DFT results

V3CrMn2 (space group P4/mmm)
functional: DFT-r2SCAN
resistivity times mean free path along worst axis: 16.6 ×10⁻¹⁶ Ω m²
spin polarisation of current: -43 %

Mg3Ag2Ga (space group P4/mmm)
functional: DFT-r2SCAN
resistivity times mean free path along worst axis: 11.6 ×10⁻¹⁶ Ω m²

Ti6AlSb (space group Amm2)
functional: DFT-r2SCAN
resistivity times mean free path along worst axis: 65.1 ×10⁻¹⁶ Ω m²

Ba6SbTe2I3 (space group C2/m)
functional: r2SCAN+rVV10
resistivity times mean free path along worst axis: 36.9 ×10⁻¹⁶ Ω m²

ZrVAl (space group Amm2)
functional: DFT-r2SCAN
resistivity times mean free path along worst axis: 47.5 ×10⁻¹⁶ Ω m²

Ba2LaAl2Sb4 (space group C2/m)
functional: r2SCAN+rVV10
resistivity times mean free path along worst axis: 85.4 ×10⁻¹⁶ Ω m²

CaSc2Zn6 (space group P6/mmm)
functional: DFT-r2SCAN
resistivity times mean free path along worst axis: 24.3 ×10⁻¹⁶ Ω m²

Sc6PtAs2 (space group P-62m)
functional: DFT-r2SCAN
resistivity times mean free path along worst axis: 58.1 ×10⁻¹⁶ Ω m²
spin polarisation of current: 43 %

CuCoMnSe3 (space group P21/m)
functional: r2SCAN+rVV10
resistivity times mean free path along worst axis: 174 ×10⁻¹⁶ Ω m²
spin polarisation of current: 22 %

RbCuAm2S4 (space group Cmcm)
functional: DFT-r2SCAN
resistivity times mean free path along worst axis: 98.1 ×10⁻¹⁶ Ω m²
spin polarisation of current: 100 %

SrNi2GeAs (space group I4mm)
functional: DFT-r2SCAN
resistivity times mean free path along worst axis: 15.0 ×10⁻¹⁶ Ω m²

Ta12Cr (space group R-3m)
functional: DFT-r2SCAN
resistivity times mean free path along worst axis: 26.1 ×10⁻¹⁶ Ω m²

La3Ni7B2 (space group R-3m)
functional: DFT-r2SCAN
resistivity times mean free path along worst axis: 16.6 ×10⁻¹⁶ Ω m²

Sr2Al7Ge (space group P4mm)
functional: DFT-r2SCAN
resistivity times mean free path along worst axis: 62.6 ×10⁻¹⁶ Ω m²

LaRhAgGa2 (space group P4/nmm)
functional: DFT-r2SCAN
resistivity times mean free path along worst axis: 19.4 ×10⁻¹⁶ Ω m²

Y6PdSe3S2 (space group C2/m)
functional: DFT-r2SCAN
resistivity times mean free path along worst axis: 47.2 ×10⁻¹⁶ Ω m²

SrZnSi (space group P63/mmc)
functional: DFT-r2SCAN
resistivity times mean free path along worst axis: 182 ×10⁻¹⁶ Ω m²

Sr2InBi2 (space group Cmc21)
functional: r2SCAN+rVV10
resistivity times mean free path along worst axis: 373 ×10⁻¹⁶ Ω m²

Co4Ni7Cu (space group P-3m1)
functional: DFT-r2SCAN
resistivity times mean free path along worst axis: 14.2 ×10⁻¹⁶ Ω m²
spin polarisation of current: 42 %

SrFeRhGe2 (space group I-4m2)
functional: DFT-r2SCAN
resistivity times mean free path along worst axis: 55.5 ×10⁻¹⁶ Ω m²

Cu5SiSb (space group P4/mmm)
functional: DFT-r2SCAN
resistivity times mean free path along worst axis: 19.9 ×10⁻¹⁶ Ω m²

La3Pt8Sn (space group R3m)
functional: DFT-r2SCAN
resistivity times mean free path along worst axis: 28.4 ×10⁻¹⁶ Ω m²

CaNi6Cu6 (space group Immm)
functional: DFT-r2SCAN
resistivity times mean free path along worst axis: 16.3 ×10⁻¹⁶ Ω m²

TaV2W3 (space group P4/mmm)
functional: DFT-r2SCAN
resistivity times mean free path along worst axis: 9.52 ×10⁻¹⁶ Ω m²